First-principles data

MgSc2MnO6 [R-3] | r²SCAN | cell volume V (hexagonal axes, Z = 3) 315.9 Å³ | volume per atom 10.53 Å³
Hf2SnS5Se [P3m1] | r2SCAN+D3(BJ) | cell volume V 207.2 Å³ | number of formula units Z 1
KInIBr2 [P1] | r²SCAN | cell volume V (10 atoms) 390.1 Å³ | volume per atom 39.01 Å³
In2Ga2Se3Te [P3m1] | PBE+D4 | cell volume V 227.0 Å³ | number of formula units Z 1
dry ice (carbon dioxide) | PBEsol | cell volume V (Z = 4) 195.5 Å³ | volume per atom 16.29 Å³
V4WRu [Cmmm] | r²SCAN | cell volume V 163.1 Å³ | number of formula units Z 2
MgPb3 [Pm-3m] | MACE-MPA-0 (machine-learned potential) | cell volume V (Z = 1) 117.3 Å³ | volume per atom 29.32 Å³
Be2BrF3 [Ima2] | r²SCAN | cell volume V (24 atoms) 413.5 Å³ | volume per atom 17.23 Å³
ZrSSe [Pnma] | r²SCAN | cell volume V 262.9 Å³ | number of atoms in the cell 12
Sr3LaCo2O8 [Amm2] | r2SCAN+U | cell volume V (28 atoms) 363.7 Å³ | volume per atom 12.99 Å³
KLiNb2O6 [R3] | r2SCAN+D3(BJ)-ATM | cell volume V (hexagonal axes) 371.3 Å³ | number of formula units Z 3
Mg4Se3S [Pm-3m] | MACE-MPA-0+D3(BJ) (machine-learned potential) | cell volume V 153.5 Å³ | number of atoms in the cell 8
BaSrZr2O6 [Imm2] | r²SCAN | cell volume V 288.5 Å³ | number of atoms in the cell 20
Si8C5Ge3 [Cm] | PET-OMat-S (machine-learned potential) | cell volume V 444.6 Å³ | number of formula units Z 2
Ba3SeO6 [R-3] | r²SCAN | cell volume V (hexagonal axes, 30 atoms) 475.2 Å³ | volume per atom 15.84 Å³
CoGaSn [C2/m] | r²SCAN | cell volume V (12 atoms) 194.9 Å³
Pt3Fe [C2/m] | PBEsol (remark: not the ground state) | cell volume V 114.6 Å³ | number of formula units Z 2
MgCd3O4 [Pmmm] | HSEsol | cell volume V 94.96 Å³ | number of formula units Z 1
ZrIn2 [Fddd] | SCAN | cell volume V (24 atoms) 545.9 Å³
ScSbY2O6 [R3] | PBEsol | cell volume V (hexagonal axes, 60 atoms) 811.0 Å³ | volume per atom 13.52 Å³
KSi2BS6 [P1] | r²SCAN | cell volume V (10 atoms) 209.6 Å³
V2Ru3Ir3 [P-6m2] | r²SCAN | cell volume V 108.8 Å³ | number of formula units Z 1 | volume per atom 13.60 Å³
rock-salt GeS [Fm-3m] | r2SCAN+SOC | cell volume V 156.6 Å³ | number of atoms in the cell 8 | volume per atom 19.58 Å³
Zn7HgSe7Te [P3m1] | r²SCAN | cell volume V 388.0 Å³ | number of formula units Z 1